According to HSE06 with spin–orbit coupling, Ca3VN3 (space group Cmcm) has a undoped conductivity over relaxation time (a, 900 K) of 2.9e-05 ×10¹⁸ per Ω m s, a undoped conductivity over relaxation time (b, 900 K) of 4.1e-05 ×10¹⁸ per Ω m s and a undoped conductivity over relaxation time (c, 900 K) of 0.00084 ×10¹⁸ per Ω m s.
According to r2SCAN with spin–orbit coupling, BeZnSi2As4 (space group I-4) has a undoped conductivity over relaxation time (900 K) of 0.0032 ×10¹⁸ per Ω m s.
According to r2SCAN with spin–orbit coupling, SrCaZnAsP (space group Cmc21) (remark: The undoped crystal's own electrons and holes change the coefficient by 10 μV/K or more up to 10¹⁸ per cm³ at 900 K, and the second set's often at heavier doping and lower temperature too. Those values hang on the gap, and on giving electrons and holes the same relaxation time. r2SCAN usually makes a gap too narrow. HSE06 gives these bands a gap of 1.39 eV) has a undoped conductivity over relaxation time (600 K) of 0.00010 ×10¹⁸ per Ω m s and a undoped conductivity over relaxation time (900 K) of 0.0067 ×10¹⁸ per Ω m s.
At the HSE06 level, Dy2O2Te (space group I4/mmm) shows a undoped conductivity over relaxation time (900 K) of 0.00079 ×10¹⁸ per Ω m s.
At the r2SCAN with spin–orbit coupling level, Tb2MgGe2 (space group P4/mbm) (remark: The undoped crystal's own electrons and holes change the coefficient by 10 μV/K or more up to 10²¹ per cm³ at 300 K, up to 10²¹ at 600 K and up to 10²¹ at 900 K, and the second set's often at heavier doping and lower temperature too. Those values hang on the overlap, and on giving electrons and holes the same relaxation time. r2SCAN can close a real gap. In the DFT code and without spin-orbit coupling, HSE06 gives these bands no gap) shows a undoped conductivity over relaxation time (300 K) of 140 ×10¹⁸ per Ω m s, a undoped conductivity over relaxation time (600 K) of 140 ×10¹⁸ per Ω m s and a undoped conductivity over relaxation time (900 K) of 140 ×10¹⁸ per Ω m s.
According to HSE06 with spin–orbit coupling, SiS (space group Cmc21) has a undoped conductivity over relaxation time (a, 600 K) of 0.00077 ×10¹⁸ per Ω m s, a undoped conductivity over relaxation time (a, 900 K) of 0.021 ×10¹⁸ per Ω m s, a undoped conductivity over relaxation time (b, 600 K) of 0.00049 ×10¹⁸ per Ω m s, a undoped conductivity over relaxation time (b, 900 K) of 0.012 ×10¹⁸ per Ω m s, a undoped conductivity over relaxation time (c, 600 K) of 0.0044 ×10¹⁸ per Ω m s and a undoped conductivity over relaxation time (c, 900 K) of 0.12 ×10¹⁸ per Ω m s.
According to HSE06 with spin–orbit coupling, Ge4TeSe3 (space group Pmn21) has a undoped conductivity over relaxation time (a, 600 K) of 0.0070 ×10¹⁸ per Ω m s, a undoped conductivity over relaxation time (a, 900 K) of 0.18 ×10¹⁸ per Ω m s, a undoped conductivity over relaxation time (b, 600 K) of 0.0043 ×10¹⁸ per Ω m s, a undoped conductivity over relaxation time (b, 900 K) of 0.11 ×10¹⁸ per Ω m s, a undoped conductivity over relaxation time (c, 600 K) of 0.0017 ×10¹⁸ per Ω m s and a undoped conductivity over relaxation time (c, 900 K) of 0.052 ×10¹⁸ per Ω m s.
According to r2SCAN with spin–orbit coupling, Cu2GeS3 (space group Imm2) (remark: The undoped crystal's own electrons and holes change the coefficient by 10 μV/K or more up to 10²⁰ per cm³ at 300 K, up to 10²⁰ at 600 K and up to 10²¹ at 900 K, and the second set's often at heavier doping and lower temperature too. Those values, of which some even have their sign reversed, hang on the overlap, and on giving electrons and holes the same relaxation time. r2SCAN can close a real gap. HSE06 gives these bands a gap of 0.65 eV) has a undoped conductivity over relaxation time (a, 300 K) of 7.0 ×10¹⁸ per Ω m s, a undoped conductivity over relaxation time (a, 600 K) of 17 ×10¹⁸ per Ω m s, a undoped conductivity over relaxation time (a, 900 K) of 29 ×10¹⁸ per Ω m s, a undoped conductivity over relaxation time (b, 300 K) of 1.6 ×10¹⁸ per Ω m s, a undoped conductivity over relaxation time (b, 600 K) of 3.2 ×10¹⁸ per Ω m s and a undoped conductivity over relaxation time (b, 900 K) of 4.7 ×10¹⁸ per Ω m s.